Simulation summary

When Fr₃IBr₂ (No. 164) is calculated with r2SCAN+rVV10, the valence-band separation Ev1 − Ev2 is 0.00 eV.